| formula | symmetry | case | functional | remark | formation enthalpy [eV/atom] |
|---|---|---|---|---|---|
| tetragonal Y4SiGeS2 | I-4m2 | - | hybrid DFT (HSE06) | - | -1.65 |
| PbMg3SeTe3 | P3m1 | - | DFT-PBEsol | - | -0.72 |
| hexagonal SrPtSb | P-6m2 | - | r2SCAN+rVV10 | - | -1.05 |
| orthorhombic Y2CuAg | Amm2 | - | hybrid DFT (HSE06) | - | -0.26 |
| TiPdPtAu | I-4m2 | - | DFT (r2SCAN) | - | -0.68 |
| rhombohedral Li2MgZnN2 | R3m | - | r2SCAN+rVV10 | doubtful: it includes the strain energy of another functional's geometry | -0.65 |
| tetragonal Be2STe | I-42d | - | GAM | - | -0.09 |
| orthorhombic Li3CaCuN2 | Imma | - | DFT (r2SCAN) | - | -0.54 |
| hexagonal CaPd2Pt3 | P6/mmm | - | DFT (r2SCAN) | - | -0.55 |
| tetragonal Sr4Hf3O10 | I4/mmm | - | DFT (r2SCAN) | - | -3.57 |
| Ba3Ge2Si2Te | P21/m | - | r2SCAN+rVV10 | - | -0.91 |
| orthorhombic Ca2Pd6SiP | Pmmn | - | DFT (r2SCAN) | - | -0.75 |
| tetragonal ZnGa2SiN4 | I-42m | - | DFT (LDA) | - | -1.13 |
| cubic NaPN2 | Fd-3m | - | RPA@r2SCAN | doubtful: it includes the strain energy of another functional's geometry | -0.36 |
| Y3PdIn2Al3 | P-62m | - | DFT-PBEsol | - | -0.68 |
| rhombohedral Ba2BiGaO6 | R-3m | - | DFT (r2SCAN) | - | -2.13 |
| orthorhombic Ca2Fe4B4ON | Cmmm | - | hybrid DFT (HSE06) | doubtful | -0.49 |
| orthorhombic ZnGa4ON4 | Cmc2_1 | - | DFT (r2SCAN) | - | -0.83 |
| tetragonal Sr2MgCu3Sb4 | P-4m2 | - | DFT (r2SCAN) | - | -0.58 |
| triclinic Rb2Cu3PuF12 | P-1 | - | r2SCAN+U | - | -2.67 |
| hexagonal Ca2La3Si3O13 | P6_3/m | - | DFT (r2SCAN) | - | -3.37 |
| rhombohedral Ni3Mn3S8 | R-3m | - | DFT (r2SCAN) | - | -0.72 |
| tetragonal MgZrIn6 | P4/mmm | - | DFT (r2SCAN) | - | -0.16 |
| monoclinic Ni2V2O7 | C2/c | - | SOGGA | not the ground state; doubtful: it includes the strain energy of another functional's geometry | -1.70 |
| tetragonal Cd5Se4Te | I4/mmm | - | BEEF-vdW | doubtful: it includes the strain energy of another functional's geometry | -0.42 |
| orthorhombic K2Na2HfTe4 | C222 | - | DFT (LDA) | - | -0.86 |
| NiCu2 | P-3m1 | - | optB88-vdW | - | 0.00 |
| triclinic Gd3CuO6 | P-1 | - | SevenNet-l3i5+D3(BJ) (machine-learned potential) | - | -2.81 |
| ScRh2PtB | P4/mmm | - | rev-vdW-DF2 | - | -0.78 |
| Hf0.733Zr0.267C | Fm-3m | random alloy | DFT (r2SCAN) | - | -1.06 |
| orthorhombic Rh4CuGa3 | Pmmm | - | DFT (r2SCAN) | - | -0.60 |
| Y2O(CN2)2 | C2/c | - | DFT (r2SCAN) | - | -1.46 |